Computed values

According to DFT (r2SCAN), MgPdF₆ (space group R3̄) has a C15 of -1.7 GPa.